Calculated properties

At the r2SCAN + spin-orbit coupling level, GaIn₂Co₂ [Immm] shows a total spin magnetisation (μ₀M_spin) of 0.33 T.
At the r2SCAN + spin-orbit coupling level, PdRh₄Fe₅ [P4/mmm] shows a total spin magnetisation (μ₀M_spin) of 1.82 T.
At the r2SCAN + spin-orbit coupling level, RhNi₄ [I4/mmm] shows a total spin magnetisation (μ₀M_spin) of 0.82 T.
According to r2SCAN + spin-orbit coupling, CrAsS [Pca21] has a total spin magnetisation (μ₀M_spin) of 0.66 T.
At the r2SCAN + spin-orbit coupling level, Rh₂MnTi [Fm-3m] shows a total spin magnetisation (μ₀M_spin) of 1.00 T.
According to r2SCAN + spin-orbit coupling, L10 martensite GaFeNi₂ has a total spin magnetisation (μ₀M_spin) of 1.05 T. In the lab, GaFeNi2 (orthorhombic martensite) shows a saturation moment per atom of 0.792 μB (5 K).
According to r2SCAN + spin-orbit coupling, V2CrMn3 [P4/mmm] has a total spin magnetisation (μ₀M_spin) of 0.15 T.
According to r2SCAN + spin-orbit coupling, CrMgKBr₆ [P-31c] has a total spin magnetisation (μ₀M_spin) of 0.13 T.
According to r2SCAN + spin-orbit coupling, LaNiRhSi2 [I-4m2] has a total spin magnetisation (μ₀M_spin) of 0.13 T.